DFT-r2SCAN gives intermetallic Cu3Cd2Al (space group P4_132) a G-modulus of 61 GPa and a modulus of elasticity in tension of 156 GPa.
DFT-r2SCAN predicts that intermetallic Ag3Au12Zn (space group P4/mmm) has an ε_2^inter(3 eV) of 8.2 and an ε_2^inter(5 eV) of 4.3.